A15 Nb3Si (space group Pm-3n) was studied in DFT (r2SCAN), where its conventional cell volume (Z = 2) equals 132.5 Å³.
Sr7Tc8O24 (space group Pm-3m) was studied in DFT (r2SCAN), where its conventional cell volume equals 487.1 Å³, its number of atoms in the cell equals 39 and its volume per atom equals 12.49 Å³.